Computed values

Q: What does r²SCAN give for Cs₂PaTe₃O₁₂ (R-3m)?
A: The volume is 16.7 Å³ per atom.

Q: What does HSE06 give for a gold atom occupying a lanthanum lattice site in hexagonal lanthanum oxide (P-3m1)?
A: The zero phonon line (electron capture at charge +3) is 4.54 eV, the relaxation energy (electron capture at charge +3) is 1.33 eV, the mean phonon energy (electron capture at charge +3) is 91 meV, the lower bound on the Huang Rhys factor (electron capture at charge +3) is 14.7, the classical barrier to nonradiative capture (electron capture at charge +3) is 1.94 eV and the emission peak if radiative (electron capture at charge +3) is 3.21 eV.

Task: estimate the r²SCAN result for FeNi₂ (Immm).
Answer: bulk modulus 203 GPa

Task: estimate the HSE06 result for Ba3LaInW2O12 (R3m).
Answer: calculated least direct gap 4.52 eV, calculated band gap with spin-orbit coupling 4.44 eV and calculated least direct gap with spin-orbit coupling 4.48 eV

Task: estimate the r²SCAN result for ScPt₅ (Cmmm).
Answer: permittivity at 633 nm (ε1) -1.9 and permittivity at 633 nm (ε2) 26

Task: estimate the PBEsol result for KIn₂GaI₄ (P2/m).
Answer: bulk modulus 17 GPa

Q: What does r²SCAN+U+rVV10 give for CuUI₆ (C2)?
A: The field gradient Vzz (Cu) is 2.26 ×10²¹ V/m², the field gradient's asymmetry (Cu) is 0.64, the quadrupole coupling size (Cu) is 12.0 MHz and the highest NQR line (Cu) is 6.42 MHz.

Task: estimate the r²SCAN result for MgIr4Ge6 (I-42m).
Answer: states at the Fermi level 0.13 per eV per atom

Task: estimate the r²SCAN+rVV10 result for Co₂MnSi(111) (Fm-3m) covered by ZrTe₅(010) (Cmcm).
Answer: work of separation 2.14 J/m², shortest distance across 2.48 Å and contact potential 0.51 eV

Q: What does r²SCAN give for ScZr₃Al₈ (P3m1)?
A: The volume is 17.6 Å³ per atom.

Q: What does Boltzmann equation in r²SCAN, with Ca's mass set to 87.6 give for beta-calcium tetraborate (temperature: 300, mass of: Ca, mass: 87.6)?
A: The mean lattice thermal conductivity at 300 K by the Boltzmann equation in r2SCAN, with one element's mass changed is 7.91 W/(m K), the lattice thermal conductivity in its best direction at 300 K by the Boltzmann equation in r2SCAN, with one element's mass changed is 9.17 W/(m K), the lattice thermal conductivity in its worst direction at 300 K by the Boltzmann equation in r2SCAN, with one element's mass changed is 5.71 W/(m K), the ratio of the best direction's lattice thermal conductivity to the worst's at 300 K by the Boltzmann equation in r2SCAN, with one element's mass changed is 1.61, the mean lattice thermal conductivity with one isotope of each element at 300 K by the Boltzmann equation in r2SCAN, with one element's mass changed is 8.20 W/(m K) and the mean width of the phonons, as a share of their frequency, at 300 K by the Boltzmann equation in r2SCAN, with one element's mass changed is 1.20 %.

Q: What does r²SCAN+rVV10 shifted to the HSE06 gap give for CuICl (P-1)?
A: The refractive index at long wavelengths is 2.55, the electronic permittivity is 6.50, the refractive index at 589 nm is 4.94, the birefringence at long wavelengths is 1.076, the birefringence at 589 nm is 4.846 and the onset of direct absorption at 1 per μm is 1.81 eV.